First-principles data

TiAsS [Immm]; r2SCAN meta-GGA; Ti 3d contribution to N(EF) in states per eV per Ti atom 0.28; As 4s contribution to N(EF) in states per eV per As atom 0.004; As 4p contribution to N(EF) in states per eV per As atom 0.10; S 3p contribution to N(EF) in states per eV per S atom 0.058
Mg7Y4Si6 [C2/m, #12]; r2SCAN meta-GGA; Y 4d contribution to N(EF) in states per eV per Y atom 1.00; Si 3p contribution to N(EF) in states per eV per Si atom 0.18
Sn2TeSe2 [Immm, #71]; r²SCAN+rVV10; Sn 5s contribution to N(EF) in states per eV per Sn atom 0.22; Sn 5p contribution to N(EF) in states per eV per Sn atom 0.10; Te 5s contribution to N(EF) in states per eV per Te atom 0.018; Te 5p contribution to N(EF) in states per eV per Te atom 0.37; Se 4p contribution to N(EF) in states per eV per Se atom 0.32
Bi2RhMg [P-3m1, #164]; r2SCAN meta-GGA; Rh 4d contribution to N(EF) in states per eV per Rh atom 0.36; Bi 6s contribution to N(EF) in states per eV per Bi atom 0.025; Bi 6p contribution to N(EF) in states per eV per Bi atom 0.47
InCu2Mg8 [C2/m, #12]; r2SCAN meta-GGA; Cu 3d contribution to N(EF) in states per eV per Cu atom 0.039; In 5s contribution to N(EF) in states per eV per In atom 0.070; In 5p contribution to N(EF) in states per eV per In atom 0.54
PtCo3La2As4 [P-4m2, #115]; r2SCAN meta-GGA; La 5d contribution to N(EF) in states per eV per La atom 0.36; La 4f contribution to N(EF) in states per eV per La atom 0.081; Co 3d contribution to N(EF) in states per eV per Co atom 0.52; Pt 5d contribution to N(EF) in states per eV per Pt atom 0.20; As 4s contribution to N(EF) in states per eV per As atom 0.026; As 4p contribution to N(EF) in states per eV per As atom 0.18
CrAlAsO6 [P-31c, #163]; r²SCAN+U; Al 3p contribution to N(EF) in states per eV per Al atom 0.009; Cr 3d contribution to N(EF) in states per eV per Cr atom 0.48; As 4s contribution to N(EF) in states per eV per As atom 0.002; As 4p contribution to N(EF) in states per eV per As atom 0.005; O 2p contribution to N(EF) in states per eV per O atom 0.24
Fe2Al3Si [Fd-3m]; r2SCAN meta-GGA; Fe 3d contribution to N(EF) in states per eV per Fe atom 0.60; Al 3p contribution to N(EF) in states per eV per Al atom 0.11; Si 3p contribution to N(EF) in states per eV per Si atom 0.12
RhNi2Sb6 [P-31m, #162]; r2SCAN meta-GGA; Ni 3d contribution to N(EF) in states per eV per Ni atom 0.14; Rh 4d contribution to N(EF) in states per eV per Rh atom 0.14; Sb 5s contribution to N(EF) in states per eV per Sb atom 0.018; Sb 5p contribution to N(EF) in states per eV per Sb atom 0.31
GaPdLaGe2 [I-4m2, #119]; r2SCAN meta-GGA; Ge 4p contribution to N(EF) in states per eV per Ge atom 0.17
RhNi2Sr [R3m, #160]; r2SCAN meta-GGA; Sr 4d contribution to N(EF) in states per eV per Sr atom 0.12; Ni 3d contribution to N(EF) in states per eV per Ni atom 1.09; Rh 4d contribution to N(EF) in states per eV per Rh atom 0.87
AlMnIr2 [P4/mmm, #123]; r2SCAN meta-GGA; Ir 5d contribution to N(EF) in states per eV per Ir atom 0.40; Mn 3d contribution to N(EF) in states per eV per Mn atom 0.37; Al 3p contribution to N(EF) in states per eV per Al atom 0.049
CaPd5Sb2 [Immm]; r2SCAN meta-GGA; Ca 3d contribution to N(EF) in states per eV per Ca atom 0.33; Pd 4d contribution to N(EF) in states per eV per Pd atom 0.45; Sb 5s contribution to N(EF) in states per eV per Sb atom 0.050; Sb 5p contribution to N(EF) in states per eV per Sb atom 0.73
Sc2Rh4InGa [P4/mmm]; r2SCAN meta-GGA; Sc 3d contribution to N(EF) in states per eV per Sc atom 0.16; Rh 4d contribution to N(EF) in states per eV per Rh atom 0.11; In 5s contribution to N(EF) in states per eV per In atom 0.004; In 5p contribution to N(EF) in states per eV per In atom 0.17; Ga 4s contribution to N(EF) in states per eV per Ga atom 0.004; Ga 4p contribution to N(EF) in states per eV per Ga atom 0.13
ZnMg5Ca6 [Cmmm, #65]; r2SCAN meta-GGA; Ca 3d contribution to N(EF) in states per eV per Ca atom 0.75; Zn 3d contribution to N(EF) in states per eV per Zn atom 0.004
BiAu10Ca [Pmmm, #47]; r2SCAN meta-GGA; Ca 3d contribution to N(EF) in states per eV per Ca atom 0.23; Au 5d contribution to N(EF) in states per eV per Au atom 0.089; Bi 6s contribution to N(EF) in states per eV per Bi atom 0.009; Bi 6p contribution to N(EF) in states per eV per Bi atom 1.32